Simulation summary

* Pt3 V2 (space group I4/mmm, No. 139): DFT (r2SCAN) bulk modulus 227 GPa